AlSbTeS2 (Cmc21) was studied in optB88-vdW, where its calculated min. direct gap equals 1.27 eV.

Holes in Bi2Sn3Te2S4 (R-3m) was studied in r²SCAN + SOC (remark: The undoped crystal's own electrons and holes change the coefficient by 10 μV/K or more up to 10¹⁹ per cm³ at 300 K, up to 10²⁰ at 600 K and up to 10²⁰ at 900 K, and the second set's often at heavier doping and lower temperature too. Those values hang on the gap, and on giving electrons and holes the same relaxation time. r2SCAN usually makes a gap too narrow. HSE06 gives these bands a gap of 0.12 eV), where its thermoelectric power at 300 K and a carrier density of 1e+18 cm⁻³ equals 83 μV K⁻¹, its thermoelectric power at 300 K and a carrier density of 1e+19 cm⁻³ equals 206 μV K⁻¹, its thermoelectric power at 300 K and a carrier density of 1e+20 cm⁻³ equals 136 μV K⁻¹ and its thermoelectric power at 300 K and a carrier density of 1e+21 cm⁻³ equals 27 μV K⁻¹.

Within rVV10, a 2D sheet of Sn2Ge2S3Se5 (Pm, monoclinic) (3 monolayers) (remark: doubtful) is found to have a VBM depth below vacuum of 6.2 eV.

Within r2SCAN meta-GGA, Sr3Co4Ge4 (I-43m) is found to have a calculated band-gap energy of 0.0 eV.

Y3Pt12Zn (P4/mmm, tetragonal) was studied in r2SCAN meta-GGA, where its E_form equals -0.9 eV/atom.

Within r2SCAN meta-GGA, CrO (Cccm, orthorhombic) is found to have a Weiss temperature of -581 K.

Ba2SbI (R-3m, rhombohedral) was studied in r²SCAN+rVV10 shifted to the HSE06 gap, where its calculated energy difference ΔE (absorption onset minus band gap) equals 0.08 eV, its threshold energy for direct absorption of 10 per micrometer equals 2.15 eV, its 589 nm absorption coefficient due to k-conserving transitions equals 9.6 per μm and its theoretical maximum power conversion efficiency of a 0.5 μm thick solar cell from direct absorption equals 28.3 %.

RbBe2CrF8 (R-3) was studied in r²SCAN+U, where its depth of the opposite-spin VBM below the overall VBM equals 1.23 eV and its onset of opposite-spin states above the bottom of the conduction band equals 0.83 eV.